[r2SCAN meta-GGA] δ-TiH2, -4.5% (001) biaxial strain, out-of-plane dimension fixed: density of states within about 0.2 eV of the Fermi energy = 0.407 states/eV per atom, average Fermi velocity = 2.334 10⁵ m/s, free-carrier plasma energy averaged over all directions = 3.296 eV, ab-plane unscreened plasma frequency = 3.313 eV, intraband plasma frequency ωp (E ∥ c) = 3.260 eV, orientation-averaged ρλ product = 12.82 10⁻¹⁶ Ω m²
[DFT (PBEsol)] NiSi2 (space group Fm-3m, cubic): density of states within about 0.2 eV of the Fermi energy = 0.298 states/eV per atom, average Fermi velocity = 6.648 10⁵ m/s, GH = 52.25 GPa, isotropic Young's modulus in the Voigt–Reuss–Hill (VRH) scheme = 141.2 GPa, C11 = 198.6 GPa, C12 = 138.7 GPa
[DFT-LDA] hexagonal close-packed Mg: density of states within about 0.2 eV of the Fermi energy = 0.369 states/eV per atom, average Fermi velocity = 10.48 10⁵ m/s
[r2SCAN meta-GGA] Bi2RuAlO6 (space group P4/mmm, tetragonal): density of states within about 0.2 eV of the Fermi energy = 0.301 states/eV per atom
[r2SCAN meta-GGA] Ta2TiC3 (space group I4/mmm, tetragonal): density of states within about 0.2 eV of the Fermi energy = 0.301 states/eV per atom, free-carrier plasma energy averaged over all directions = 6.795 eV, ab-plane unscreened plasma frequency = 6.863 eV, intraband plasma frequency ωp (E ∥ c) = 6.657 eV, orientation-averaged ρλ product = 8.699 10⁻¹⁶ Ω m², basal-plane ρλ = 8.784 10⁻¹⁶ Ω m²
[DFT-LDA] ordered Zr0.5Ti0.5N(11-20) surface (space group P-6m2, hexagonal), slab thickness = 9.1 Å: density of states within about 0.2 eV of the Fermi energy = 0.499 states/eV per atom
[DFT (PBEsol)] blue gold (AuIn2): density of states within about 0.2 eV of the Fermi energy = 0.342 states/eV per atom, average Fermi velocity = 11.59 10⁵ m/s, free-carrier plasma energy averaged over all directions = 7.340 eV, orientation-averaged ρλ product = 11.30 10⁻¹⁶ Ω m²
[WC] ordered Ti0.5Zr0.5C (space group I41/amd, tetragonal): density of states within about 0.2 eV of the Fermi energy = 0.151 states/eV per atom
[r2SCAN+SOC] TiWRuCu (space group P4mm, tetragonal): density of states within about 0.2 eV of the Fermi energy = 0.406 states/eV per atom, average Fermi velocity = 3.867 10⁵ m/s
[DFT (PBEsol)] WTaSi4(100) surface (space group Cmmm, orthorhombic), slab thickness = 4.6 Å: density of states within about 0.2 eV of the Fermi energy = 0.874 states/eV per atom
[DFT (PBE)] hexagonal NiSb, P = 15 GPa: density of states within about 0.2 eV of the Fermi energy = 0.408 states/eV per atom
[r2SCAN+SOC] TiTaNb2 (space group Fm-3m, cubic): density of states within about 0.2 eV of the Fermi energy = 1.784 states/eV per atom, average Fermi velocity = 4.126 10⁵ m/s
[DFT (PBE)] α-Ta, +3% equibiaxial strain in (001): density of states within about 0.2 eV of the Fermi energy = 1.438 states/eV per atom, average Fermi velocity = 5.375 10⁵ m/s, free-carrier plasma energy averaged over all directions = 8.366 eV, ab-plane unscreened plasma frequency = 8.073 eV, intraband plasma frequency ωp (E ∥ c) = 8.922 eV, orientation-averaged ρλ product = 4.448 10⁻¹⁶ Ω m²; vs measured: unstrained Ta (Im-3m): plasma energy 6.2 eV
[DFT (PBEsol)] LaGa2 (space group P6/mmm, hexagonal): density of states within about 0.2 eV of the Fermi energy = 0.560 states/eV per atom, average Fermi velocity = 4.504 10⁵ m/s, free-carrier plasma energy averaged over all directions = 3.903 eV, ab-plane unscreened plasma frequency = 4.147 eV, intraband plasma frequency ωp (E ∥ c) = 3.363 eV, orientation-averaged ρλ product = 16.88 10⁻¹⁶ Ω m²
[DFT (PBE)] IrPdGe (space group P63/mmc, hexagonal), at the lattice parameters of IrNiGe: density of states within about 0.2 eV of the Fermi energy = 0.457 states/eV per atom
[DFT (PBE)] YAs (space group Fm-3m, cubic), at the lattice parameters of ScAs: density of states within about 0.2 eV of the Fermi energy = 0.123 states/eV per atom, free-carrier plasma energy averaged over all directions = 3.095 eV, orientation-averaged ρλ product = 41.27 10⁻¹⁶ Ω m²
[DFT (PBEsol)] WNb2CN2 (space group P-6m2, hexagonal): density of states within about 0.2 eV of the Fermi energy = 0.269 states/eV per atom, GH = 206.8 GPa, isotropic Young's modulus in the Voigt–Reuss–Hill (VRH) scheme = 515.4 GPa, C11 = 589.8 GPa, C12 = 245.4 GPa, C13 = 161.4 GPa
[DFT (PBEsol)] γ-TiAl: density of states within about 0.2 eV of the Fermi energy = 0.917 states/eV per atom, average Fermi velocity = 3.656 10⁵ m/s, GH = 71.06 GPa, isotropic Young's modulus in the Voigt–Reuss–Hill (VRH) scheme = 178.2 GPa, C11 = 204.7 GPa, C12 = 67.16 GPa; vs measured: TiAl (γ, P4/mmm): shear modulus 75.7 GPa (298 K), Young's modulus 175 GPa
[revPBE+SOC] β-NiZn (space group Pm-3m, cubic), at the lattice parameters of NiAl: density of states within about 0.2 eV of the Fermi energy = 0.586 states/eV per atom, average Fermi velocity = 4.448 10⁵ m/s, maximum local spin moment = 0.000 μ_B
[r2SCAN meta-GGA] V3N (space group P6322, hexagonal), at the lattice parameters of Ni3N: density of states within about 0.2 eV of the Fermi energy = 1.065 states/eV per atom
[DFT (PBEsol)] perovskite-type LuRh3B: density of states within about 0.2 eV of the Fermi energy = 0.651 states/eV per atom, free-carrier plasma energy averaged over all directions = 3.796 eV, orientation-averaged ρλ product = 11.96 10⁻¹⁶ Ω m²
[DFT (PBE)] L12 PtCu3, +1.2% [001] uniaxial strain: density of states within about 0.2 eV of the Fermi energy = 0.449 states/eV per atom, average Fermi velocity = 5.148 10⁵ m/s
[DFT-LDA] Fe2PtNi(110) surface (space group Pmmm, orthorhombic), slab thickness = 4.2 Å: density of states within about 0.2 eV of the Fermi energy = 1.268 states/eV per atom, spin polarisation of the electronic states near the Fermi level = -65.08 %, maximum local spin moment = 2.826 μ_B
[DFT (PBE)] fluorite-type NbH2: density of states within about 0.2 eV of the Fermi energy = 0.324 states/eV per atom, average Fermi velocity = 5.525 10⁵ m/s
[rVV10] Nb3Rh (space group Pm-3n, cubic) (remark: doubtful): density of states within about 0.2 eV of the Fermi energy = 0.770 states/eV per atom
[SCAN] hexagonal HfB2: density of states within about 0.2 eV of the Fermi energy = 0.095 states/eV per atom
[DFT-LDA] Fe2As (space group P4/nmm), (001) surface, 5.8 Å film: density of states within about 0.2 eV of the Fermi energy = 0.774 states/eV per atom, spin polarisation of the electronic states near the Fermi level = -25.59 %, maximum local spin moment = 2.242 μ_B
[r2SCAN meta-GGA] VNbCN (space group R3m, rhombohedral): density of states within about 0.2 eV of the Fermi energy = 0.415 states/eV per atom, average Fermi velocity = 4.659 10⁵ m/s, free-carrier plasma energy averaged over all directions = 5.109 eV, ab-plane unscreened plasma frequency = 5.668 eV, intraband plasma frequency ωp (E ∥ c) = 3.748 eV, orientation-averaged ρλ product = 9.562 10⁻¹⁶ Ω m²
[DFT (PBE)] HfTa3Al2C2 (space group P3m1, trigonal): density of states within about 0.2 eV of the Fermi energy = 0.321 states/eV per atom
[rev-vdW-DF2] NiSO, 2D sheet, bilayer, one layer rotated by 180°, O directly above S: density of states within about 0.2 eV of the Fermi energy = 0.911 states/eV per atom, spin polarisation of the electronic states near the Fermi level = -13.37 %, maximum local spin moment = 0.640 μ_B, adhesion energy between the two layers = -0.016 J/m²
[DFT (PBEsol)] rocksalt TiC (space group Fm-3m, cubic), +1.2% equibiaxial strain in (001): density of states within about 0.2 eV of the Fermi energy = 0.152 states/eV per atom, average Fermi velocity = 5.585 10⁵ m/s, free-carrier plasma energy averaged over all directions = 3.526 eV, ab-plane unscreened plasma frequency = 3.554 eV, intraband plasma frequency ωp (E ∥ c) = 3.469 eV, orientation-averaged ρλ product = 24.34 10⁻¹⁶ Ω m²
[DFT-LDA] OsO2 (space group P42/mnm, tetragonal): density of states within about 0.2 eV of the Fermi energy = 0.479 states/eV per atom